Computed values

compound  space group  functional  cell volume (18 atoms) [Å³]
TiNb2Ge6  C222  GGA-PBEsol  282.9